Computed values

- Ru4Al3In9 (P1): r2SCAN+D3(BJ)-ATM unit-cell volume 332.8 Å³, number of formula units Z 1, volume per atom 20.80 Å³
- HfSiC2 (P3m1): DFT-LDA unit-cell volume (4 atoms) 50.93 Å³
- CaGaP (Cmcm): r2SCAN meta-GGA unit-cell volume (12 atoms) 264.0 Å³
- Sc2RhIn8 (P4/mmm): r2SCAN meta-GGA unit-cell volume 243.2 Å³, number of formula units Z 1, volume per atom 22.11 Å³
- Sr6STeSe4 (C2/m): PET-MAD-S 1.6 (machine-learned potential) unit-cell volume 751.4 Å³, number of atoms in the cell 24
- orthorhombic BTO: rigid-ion Morse (force field) (remark: doubtful) unit-cell volume (Z = 2) 128.3 Å³, volume per atom 12.83 Å³
- LaInC (P4/nmm): MACE-MPA-0 (machine-learned potential) (remark: doubtful: it relaxed to a cell whose proportions differ from the given one's by over 8%) unit-cell volume 147.4 Å³, number of formula units Z 2, volume per atom 24.57 Å³
- Zn3P2S8 (P-4n2): r2SCAN-L unit-cell volume 557.4 Å³, number of atoms in the cell 26, volume per atom 21.44 Å³